Q: What does r2SCAN with hybrid band edges give for the AlNbO4/ML WS2 interface (remark: a learned potential made the glass; this method failed its lab check)?
A: The valence band offset (VBO, barrier for holes) is 3.374 eV.

Task: estimate the r2SCAN result for L12 NbRu3 [Pm-3m, cubic] (+2.4% uniaxial strain along [110]).
Answer: volume 14.7 A^3/atom